Simulation summary

Compound, Symmetry, Case, Functional, Remark, Result
CuAlSeS, I212121, (011) surface, r²SCAN, -, E_surf 0.55 J m-2
K2LiAlP2, Ibam, Al_Li defect, HSE, -, (2+/+) CTL above the VBM 1.84 eV; (2+/+) CTL below the CBM 0.81 eV; (+/0) CTL above the VBM 2.14 eV; donor ionization energy (+/0) 0.51 eV
TlAgMnCl4, P21/m, -, r2SCAN+U+rVV10 shifted to the HSE06 gap, -, "direct optical absorption onset E_onset at 1 μm⁻¹ 4.69 eV; computed offset of the absorption onset above the band gap 0.42 eV; direct optical absorption onset E_onset at 10 μm⁻¹ 5.14 eV; absorption coefficient at 589 nm from direct transitions 0.00 per μm; ideal solar cell efficiency η (thickness L = 0.5 μm, direct absorption) 0.0 %"
Ge3TeSe2, P21/m, -, HSE06+SOC, -, undoped electrical conductivity over relaxation time along the third principal axis at 300 K 0.00027 ×10¹⁸ per Ω m s; undoped electrical conductivity over relaxation time along the third principal axis at 600 K 0.037 ×10¹⁸ per Ω m s; undoped electrical conductivity over relaxation time along the third principal axis at 900 K 0.22 ×10¹⁸ per Ω m s
Hf6AlGaN, P3m1, -, HISS, -, electronic density of states near the Fermi level (within about 0.2 eV) 0.585 states/eV per atom
YMgCuGa, F-43m, -, r²SCAN, -, reflectance dip wavelength 560 nm; dip reflectivity R_dip 44 %
Sb2CrO2Te3, I4/mmm, -, BEEF-vdW, -, electronic density of states near the Fermi level (within about 0.2 eV) 0.564 states/eV per atom; spin polarization around the Fermi energy 13.63 %; max. atomic spin moment ms 3.266 Bohr magnetons
MgCu4Zn8, I4/mmm, -, r²SCAN, -, copper 3d density of states at the Fermi energy per eV per copper atom 0.041; zinc 3d density of states at the Fermi energy per eV per zinc atom 0.004
Pd7Sn, Fm-3m, -, r²SCAN, -, bulk modulus B 176 GPa
KNa2SbI6, R3, -, r2SCAN+rVV10, -, energy above the convex hull 42 meV atom⁻¹; E_coh per atom 2.51 eV atom⁻¹; theoretical density 3.99 g/cm³; formation energy with SOC -1.023 eV atom⁻¹
Pt9Ga2Sb, P4/mmm, -, r²SCAN, -, bandgap calculated with spin–orbit coupling (SOC) 0.00 eV
CdPtSn2O6, Cmmm, uniaxially strained by -0.75% along [001], r²SCAN, -, electronic density of states near the Fermi level (within about 0.2 eV) 0.061 states/eV per atom; elastic strain energy 0.531 meV atom⁻¹; uniaxial stress (tension positive) -1.810 GPa
Sr8Ag, I4/mmm, -, r²SCAN, "metallic, and in good metals electrons carry most of the heat", Pugh's ratio B/G 1.76; longitudinal speed of sound 2.63 km s⁻¹; transverse sound velocity 1.50 km s⁻¹; average speed of sound 1.66 km s⁻¹; TD 135 K; lower limit of lattice thermal conductivity 0.23 W m⁻¹ K⁻¹
NiSn(PO4)2, P21/m, -, r2SCAN+U, -, nearest-neighbour P–O distance 1.49 Å; nearest-neighbour Ni–O distance 1.97 Å; nearest-neighbour Sn–O distance 1.99 Å
CrAmO6, C2, -, r2SCAN+rVV10, -, CBM effective mass 4.60 m_e
Zr3Fe2Cu2P4, P-3m1, -, r²SCAN, -, main component Vzz of the EFG tensor at Fe -1.69 ×10²¹ V/m²; (Vxx − Vyy)/Vzz at the Fe site 0.85; main component Vzz of the EFG tensor at Cu -0.59 ×10²¹ V/m²; (Vxx − Vyy)/Vzz at the Cu site 0.08; magnitude of the Cu quadrupole coupling constant 3.16 MHz; highest-frequency Cu NQR line 1.58 MHz
P4/mmm PdHg(111) on I-4 ZnAl2Te4(100), -, -, r2SCAN+rVV10, -, shortest nearest-neighbour distance across the interface 2.44 Å; interface dipole Δ -0.674 eV
Sc2CrInC, P4/mmm, -, r²SCAN, -, imaginary dielectric function ε2 (interband only) at 3 eV 15; imaginary dielectric function ε2 (interband only) at 5 eV 7.4
RhIrZnSn, F-43m, -, r²SCAN, -, imaginary dielectric function ε2 (interband only) at 3 eV 12; imaginary dielectric function ε2 (interband only) at 5 eV 5.6
Ca2PF, Pmmn, +3% biaxial strain in the (001) plane, GW (G0W0@HSE06), -, computed energy gap 2.81 eV
Tc(SO4)2, C2/c, -, r2SCAN+rVV10, -, effective electron mass in the a direction 18 m_e
yttrium monoaluminate, R-3c, electron transport, HSE06+SOC, -, maximum power factor divided by relaxation time at 300 K 13 ×10¹⁰ W/(m K² s); maximum power factor divided by relaxation time at 600 K 31 ×10¹⁰ W/(m K² s); maximum power factor divided by relaxation time at 900 K 55 ×10¹⁰ W/(m K² s)
GaAlO3, R32, "Cr_Ga defect, at the chemical potential limit most favorable to the defect", r2SCAN with HSE06 band edges, further charges may be stable, defect formation energy at mid-gap -0.03 eV
Fe5Ge2, C2/m, -, r²SCAN, -, mean atomic volume 12.5 A^3/atom
TiIn2(105) surface, I41/amd, -, r²SCAN, -, E_surf 0.97 J m-2
Ni2Al2Si, Pmmn, -, r²SCAN, -, ε′(633 nm) 1.1; imaginary part of the dielectric constant at a wavelength of 633 nm 7.0
ordered AgGa0.25Al1.75, P-3m1, -, r²SCAN, -, unscreened free-carrier plasma energy ħω_p 6.83 eV; unscreened plasma energy (minimum over polarisation directions) 5.03 eV; energy of the lowest plasmon mode 12.91 eV; localised surface plasmon Q factor (−ε1/ε2) for 633 nm light 1.2; fraction of incident sunlight absorbed by an opaque specimen 18 %; luminous transmittance of a 10 nm thick film 14 %
Sr6TiO8, Fm-3m, La_Sr defect, r2SCAN with HSE06 band edges, "further charges may be stable; Its formation energy is below zero at every Fermi level, so either the crystal takes up this defect in bulk, or a competing phase that would limit it isn't listed", no. of unpaired e⁻ (charge +1) 0.00; no. of unpaired e⁻ (charge 0) 1
BaAu2, P6/mmm, -, r²SCAN, -, barium 5d density of states at the Fermi energy per eV per barium atom 0.34; gold 5d density of states at the Fermi energy per eV per gold atom 0.036
CaNiGe(001) surface, P4/nmm, terminated by Ca over Ge, r²SCAN, -, Δz of surface Ca (positive away from the slab center) -0.03 Å
GaSe2, P1, -, r2SCAN+rVV10 shifted to the HSE06 gap, -, "principal refractive index at 589 nm (42° from a) 2.76; refractive index (589 nm, 49° from c) 2.95; refractive index at 589 nm for light polarized at 42° to b 4.10"
MnRh4Al3, Pmmm, -, r²SCAN, -, mean atomic volume 13.4 A^3/atom